First-principles data

At the DFT (r2SCAN) level, NaAlP2S6 [Fdd2] shows a maximum thickness-shear electromechanical coupling coefficient k² of 1.0 %, a highest e31,f under substrate clamping of 0.12 C/m2 and a maximum harvesting FOM (e31,f)²/(ε_0ε_r) of 0.29 GPa. According to r2SCAN+rVV10 and r2SCAN, HfP2Se6 [R3] has a maximum thickness-shear electromechanical coupling coefficient k² of 0.3 %, a highest e31,f under substrate clamping of 0.10 C/m2 and a maximum harvesting FOM (e31,f)²/(ε_0ε_r) of 0.1 GPa. At the r2SCAN+rVV10 and r2SCAN level, Ga2Te3 [I41md] shows a maximum thickness-shear electromechanical coupling coefficient k² of 0.4 %, a highest e31,f under substrate clamping of 0.09 C/m2 and a maximum harvesting FOM (e31,f)²/(ε_0ε_r) of 0.1 GPa. At the DFT (r2SCAN) level, Na5Y4Si4O16F [I-4] shows a maximum thickness-shear electromechanical coupling coefficient k² of 0.6 %, a highest e31,f under substrate clamping of 0.32 C/m2 and a maximum harvesting FOM (e31,f)²/(ε_0ε_r) of 0.83 GPa. At the DFT (r2SCAN) level, Zn₂SiO₅ [No. 44] shows a maximum thickness-shear electromechanical coupling coefficient k² of 5.1 %, a highest e31,f under substrate clamping of 0.61 C/m2 and a maximum harvesting FOM (e31,f)²/(ε_0ε_r) of 7.6 GPa. At the DFT (r2SCAN) level, ZnBeS₂ (zinc beryllium sulfide) [No. 160] shows a maximum thickness-shear electromechanical coupling coefficient k² of 0.2 %, a highest e31,f under substrate clamping of 0.13 C/m2 and a maximum harvesting FOM (e31,f)²/(ε_0ε_r) of 0.24 GPa. According to r2SCAN+rVV10 and r2SCAN, Ga₂GeTe [No. 122] has a maximum thickness-shear electromechanical coupling coefficient k² of 1.9 %, a highest e31,f under substrate clamping of 0.36 C/m2 and a maximum harvesting FOM (e31,f)²/(ε_0ε_r) of 0.9 GPa. According to DFT (r2SCAN), GaBaAsO [No. 186] has a maximum thickness-shear electromechanical coupling coefficient k² of 2.6 %, a highest e31,f under substrate clamping of 0.24 C/m2 and a maximum harvesting FOM (e31,f)²/(ε_0ε_r) of 0.48 GPa. According to DFT (r2SCAN), Ag₂SO₄ [No. 121] has a maximum thickness-shear electromechanical coupling coefficient k² of 4.5 %, a highest e31,f under substrate clamping of 0.16 C/m2 and a maximum harvesting FOM (e31,f)²/(ε_0ε_r) of 0.32 GPa. According to r2SCAN+rVV10 and r2SCAN, CuGa₅Te₈ (copper gallium telluride) [No. 5] has a maximum thickness-shear electromechanical coupling coefficient k² of 0.1 %, a highest e31,f under substrate clamping of 0.07 C/m2 and a maximum harvesting FOM (e31,f)²/(ε_0ε_r) of 0.05 GPa. At the DFT (r2SCAN) level, NbP₂S₈ [No. 118] shows a maximum thickness-shear electromechanical coupling coefficient k² of 0.2 %, a highest e31,f under substrate clamping of 0.05 C/m2 and a maximum harvesting FOM (e31,f)²/(ε_0ε_r) of 0.05 GPa. At the DFT (r2SCAN) level, MoO₃ (molybdenum oxide) [No. 173] shows a maximum thickness-shear electromechanical coupling coefficient k² of 52.5 %, a highest e31,f under substrate clamping of 2.98 C/m2 and a maximum harvesting FOM (e31,f)²/(ε_0ε_r) of 39.4 GPa. According to r2SCAN+rVV10 and r2SCAN, Cu2WSe4 [P-42m] has a maximum thickness-shear electromechanical coupling coefficient k² of 0.8 %, a highest e31,f under substrate clamping of 0.15 C/m2 and a maximum harvesting FOM (e31,f)²/(ε_0ε_r) of 0.42 GPa. According to DFT (r2SCAN), YCuSnS3 [Ama2] has a maximum thickness-shear electromechanical coupling coefficient k² of 3.9 %, a highest e31,f under substrate clamping of 0.22 C/m2 and a maximum harvesting FOM (e31,f)²/(ε_0ε_r) of 0.32 GPa. According to r2SCAN+U and HSE06, KNiP3O9 [R3] has a maximum thickness-shear electromechanical coupling coefficient k² of 0.6 %, a highest e31,f under substrate clamping of 0.12 C/m2 and a maximum harvesting FOM (e31,f)²/(ε_0ε_r) of 0.37 GPa. According to DFT (r2SCAN), BaB₂S₄ [No. 9] has a maximum thickness-shear electromechanical coupling coefficient k² of 9.3 %, a highest e31,f under substrate clamping of 0.47 C/m2 and a maximum harvesting FOM (e31,f)²/(ε_0ε_r) of 2.8 GPa.